[r²SCAN] antifluorite dilithium telluride [Fm-3m, no. 225], (001) plane strained biaxially by -0.5% (remark: without LO-TO splitting): top zone-centre optical mode = 305 cm-1
[r2SCAN+U+rVV10] Mn2CaI6 [P-31m, no. 162]: m_e* = 1.70 m₀
[r2SCAN+U shifted to the HSE06 gap] Mn3OF8 [Cc, no. 9]: n (λ = 589 nm, E at 27° to a) = 2.04, refractive index at 589 nm for light polarized along b = 2.10, refractive index at 29° from [001] at a wavelength of 589 nm = 2.19
[r2SCAN+rVV10] WTeO6 [R-3]: net magnetization = 0.00 Bohr magnetons per atom
[r2SCAN + SOC] UH8C14O6 [C2/m, no. 12]: SOC-induced valence-band spin splitting = 0.00 meV, valence-band spin-splitting coefficient α = 0.00 eV Å, spin-splitting energy ΔE (CB) = 0.00 meV, spin-splitting strength α in the conduction band = 0.00 eV Å
[vdW-DF2] La2AsTe [P4/mmm, no. 123], (110) face, 12.5 Å thick: electron work function = 3.21 eV
[r²SCAN] NiSr2N2 [I4/mmm, no. 139]: net magnetization = 0.00 Bohr magnetons per atom
[mTASK] 15R-carborundum: theoretical lowest direct band-gap energy E_dir = 4.155 eV; vs experiment: SiC (3C, F-43m): smallest direct gap = 6.0 eV (298 K)
[GGA-PBEsol] Pt2Si3 [P63/mmc, no. 194]: cell volume per atom = 15.9 A^3/atom
[HSE] SnNb3P6O24 [R3, no. 146]: theoretical band-gap energy = 1.05 eV
[r²SCAN] PtPdZrSc [F-43m, no. 216]: unscreened intraband plasma energy = 5.25 eV, lowest plasmon energy = 12.21 eV, localised surface plasmon Q factor (−ε_1/ε_2) for 633 nm light = 0.89, solar energy absorption of an opaque layer = 38 %, visible light transmittance of a 10 nm film = 54 %, avg. Im ε_inter for λ from 800 to 2500 nm = 29
[HSE] RaVS3 [Cmc21]: theoretical smallest valence-to-conduction band separation at the same k-point = 1.98 eV, theoretical electronic band gap E_g with SOC included = 1.95 eV
[HSE06 + SOC] Sc2GeS4 [Pnma, no. 62], p-type transport: Seebeck coefficient at room temperature and a carrier concentration of 1e+18 cm⁻³ = 426 uV/K, Seebeck coefficient at room temperature and a carrier concentration of 1e+19 cm⁻³ = 236 uV/K, Seebeck coefficient at room temperature and a carrier concentration of 1e+20 cm⁻³ = 88 uV/K
[r²SCAN] GeF3 [R-3, no. 148]: electron eff. mass (ab plane) = 1.0 m₀, c-axis electron effective mass = 0.72 m₀
[r²SCAN] Sn2PtRuNb2 [I-42d, no. 122]: magnitude of C_Q(Ru) = 12.2 MHz, highest-frequency Ru NQR line = 3.67 MHz, principal EFG component V_zz at the Sn site = -5.07 ×10²¹ V/m², EFG asymmetry parameter η at the Sn site = 0.80
[r2SCAN+U] Cr(SO4)F [C2/c]: rigidity modulus = 53 GPa, Young's modulus of elasticity = 128 GPa
[r²SCAN] Au3Yb5 [I4/mcm, no. 140]: lightness (L*) = 83, CIELAB red-green coordinate a* = -1, b* = 0.00, colour coordinate C* (CIELAB) = 1
[r²SCAN] CrWZr [Imma, no. 74]: density of states at the Fermi energy = 0.52 per eV per atom
[HSE] Zn3Be2Se5 [R3m, no. 160]: enthalpy of formation = -0.85 eV atom⁻¹
[HSE] AgCuZnSiTe4 [I-4], Al on Zn's site (remark: further charges may be stable): (+1/0) CTL above the VBM = 0.97 eV, (+1/0) CTL below the CBM = 0.01 eV
[GGA-PBEsol] AlCo5Sc12 [Immm, no. 71], wavelength: 633, thickness: 10: mean absorption cross section per unit volume of a small sphere in water at wavelengths from 400 to 700 nm = 15.1 μm² per μm³, mean absorption cross section per unit volume of a small sphere in water at wavelengths from 700 to 1350 nm = 4.5 μm² per μm³, average interband ε_2 from 800 to 2500 nm = 42.6
[r²SCAN] AlAg4Mg [Amm2, no. 38]: electron-phonon coupling parameter λ_ep = 0.32, partial λ of the lowest three phonon branches relative to λ_tot = 33 %, superconducting critical temperature T_c = 0.00 K, superconducting Tc from anisotropic theory = 0.00 K, renormalized Sommerfeld coefficient γ_0(1 + λ_ep) = 5.2 mJ/(K² mol of formula units), density of states at the Fermi level for both spins = 0.28 per eV per atom
[r2SCAN+U] Li2CrVP2O10H2 [P-1, no. 2]: local magnetic moment on Cr = 2.47 μ_B, local magnetic moment on V = 1.55 μ_B
[rVV10] C12H12Cl4AuN2 [P-1], at 1.5 GPa: cell volume per atom = 10.9 A^3/atom